Simulation summary

We ran GLLB-SC on iron pyrite (FeS2) (under 20 GPa pressure) (remark: doubtful) and found that its hole effective mass m_h* harmonically averaged over directions is 1.859 m0.
We ran r2SCAN+D3(BJ) on rock-salt BaS (ε_biax = +0.5% in the (001) plane) and found that its hole effective mass m_h* harmonically averaged over directions is 0.594 m0, its strain energy E_s is 0.405 meV/atom and its mean in-plane stress (negative in compression) is 0.565 GPa.
We ran r2SCAN+rVV10 on BN (Fmm2) and found that its hole effective mass m_h* harmonically averaged over directions is 0.929 m0.
We ran GLLB-SC on Pb3ZrTi2O9 (Pmm2) (ε_biax = +2% in the (010) plane) and found that its hole effective mass m_h* harmonically averaged over directions is 0.663 m0.
When NaLi3Br4 (Pm-3m) is calculated with SCAN (remark: doubtful), the hole effective mass m_h* harmonically averaged over directions is 0.932 m0.
When B2NP (Pmc21) is calculated with DFT-PBEsol, the hole effective mass m_h* harmonically averaged over directions is 0.268 m0, the Hill shear modulus is 217.4 GPa, the E_Hill is 498.7 GPa, the Poisson's ratio from the Hill-averaged bulk and shear moduli is 0.147 and the empirically estimated Vickers hardness is 32.82 GPa.
When GaAlP2 (P-4m2) is calculated with DFT-PBEsol, the hole effective mass m_h* harmonically averaged over directions is 0.274 m0, the Hill shear modulus is 49.21 GPa, the E_Hill is 123.9 GPa, the elastic stiffness constant C11 is 160.7 GPa and the elastic stiffness constant C12 is 33.45 GPa.
We ran DFT-PBEsol on SrInAlO4 (R3m) and found that its hole effective mass m_h* harmonically averaged over directions is 6.293 m0.
We ran DFT-PBEsol on rutile SnO2 (P42/mnm) and found that its hole effective mass m_h* harmonically averaged over directions is 1.384 m0.
When GeSiO2S2 (C2) is calculated with DFT-PBEsol (remark: doubtful), the hole effective mass m_h* harmonically averaged over directions is 2.093 m0.
We ran DFT-r2SCAN on LiZnPTe3Se (P1) (remark: doubtful: the cells may differ in a second way, such as a distortion that only some of them made, so their differences needn't come from the stated change) and found that its hole effective mass m_h* harmonically averaged over directions is 0.338 m0.
We ran r2SCAN+D3(BJ) on CaZn2P2 (P-3m1) and found that its hole effective mass m_h* harmonically averaged over directions is 0.243 m0.